First-principles data

Calculations on tetragonal BaC4O4 [I-4m2] with r2SCAN yield a magnetic moment of 0.00 μB per formula unit. Calculations on rhombohedral CaGa2O(BO3)2 [R-3c] with r2SCAN yield a magnetic moment of 0.00 μB per formula unit. With r2SCAN+rVV10, we obtain for LiMgVO4 [Cmcm] a magnetic moment of 0.00 μB per formula unit. Calculations on Rh4Ni [C2/m] with optB88-vdW yield a magnetic moment of 0.44 μB per formula unit. With r2SCAN, we obtain for orthorhombic LiAl7O2N6 [Pmc2_1] a magnetic moment of 0.00 μB per formula unit. Calculations on RhCo [C2/m] with r2SCAN (remark: another spin order may be lower) yield a magnetic moment of 2.85 μB per formula unit. Calculations on rhombohedral Mg24Zn8Te31Se [R3m] with HSEsol yield a magnetic moment of 0.00 μB per formula unit. With r2SCAN, we obtain for orthorhombic SrCaTi2O6 [Pmc2_1] a magnetic moment of 0.00 μB per formula unit. Calculations on beta-HgS [F-43m] with HSE06+D3 yield a magnetic moment of 0.00 μB per formula unit. Calculations on NaMnSi2O6 [C2/c] with r2SCAN+U yield a magnetic moment of 4.0 μB per formula unit. Calculations on orthorhombic CrAs [Pnma] with revPBE (remark: in its own antiferromagnetic order) yield a magnetic moment of 0.00 μB per formula unit. With PBEsol, we obtain for trigonal Ru6Co4CuNi [P3m1] (remark: another spin order may be lower) a magnetic moment of 6.79 μB per formula unit. Calculations on Al2SbAs [Pmc21] with HSE06+D3 yield a magnetic moment of 0.00 μB per formula unit. Calculations on monoclinic SrRuVO5 [C2/c] with r2SCAN yield a magnetic moment of 1.00 μB per formula unit. Calculations on monoclinic Ca6Pt2N [C2/m] with r2SCAN yield a magnetic moment of 0.00 μB per formula unit. Calculations on tetragonal Zr2GaSb3 [P-4m2] with r2SCAN+rVV10 yield a magnetic moment of 0.00 μB per formula unit. Calculations on orthorhombic DyFe2Co2B [Cmm2] with r2SCAN (remark: 4f moments left out) yield a magnetic moment of 0.00 μB per formula unit. Calculations on LaBiFe2O6 [R32] with PBEsol (remark: another spin order may be lower) yield a magnetic moment of 5.79 μB per formula unit. Calculations on tetragonal NaAlGe [P4/nmm] with r2SCAN yield a magnetic moment of 0.00 μB per formula unit. With r2SCAN+rVV10, we obtain for LiBiS2 [R-3m] a magnetic moment of 0.00 μB per formula unit. With r2SCAN, we obtain for tetragonal Mg2NiIr5B2 [P4/mbm] (remark: the magnetic order is undecided) a magnetic moment of 0.00 μB per formula unit. Calculations on rhombohedral SrBiFeTiO6 [R3] with TASK (remark: not the ground state) yield a magnetic moment of 5.0 μB per formula unit. Calculations on monoclinic MgTiO2(OH)2 [P2_1/c] with r2SCAN+D3 yield a magnetic moment of 0.00 μB per formula unit. With LDA, we obtain for monoclinic CoCu [C2/m] (remark: another spin order may be lower) a magnetic moment of 1.50 μB per formula unit. Calculations on orthorhombic CsSbS2 [Pbcn] with r2SCAN+rVV10 yield a magnetic moment of 0.00 μB per formula unit. With r2SCAN, we obtain for cubic Nb3Co6Si2 [Im-3m] a magnetic moment of 2.8 μB per formula unit. Calculations on monoclinic InMnI3 [C2/m] with HSE06 (remark: another spin order may be lower) yield a magnetic moment of 5.0 μB per formula unit. Calculations on Ni2HfGa [Fm-3m] with rev-vdW-DF2 yield a magnetic moment of 0.00 μB per formula unit. Calculations on In7Ga3Sn [I4mm] with r2SCAN yield a magnetic moment of 0.00 μB per formula unit. Calculations on D019 WCo3 [P6_3/mmc] with PBEsol (remark: other calculations of this phase find no net moment) yield a magnetic moment of 0.76 μB per formula unit. Calculations on Zr2VSe6 [R-3] with r2SCAN+D3(BJ) (remark: another spin order may be lower) yield a magnetic moment of 1.14 μB per formula unit. With r2SCAN+rVV10, we obtain for Tl2AlF5 [P4/mmm] a magnetic moment of 0.00 μB per formula unit.